DFT results

formula & space group & theory & average imaginary part of the interband relative permittivity (800–2500 nm) \\
\hline
Zr₃NiPtAuZn₃ & P6̄ & r2SCAN & 31 \\
AgCu₂GeSe₄ & I4̄2m & r2SCAN & 6.4 \\
TmPdSn & Pnma & r2SCAN & 19 \\
Hf₂Cu₂Sn & P4/mbm & r2SCAN & 35 \\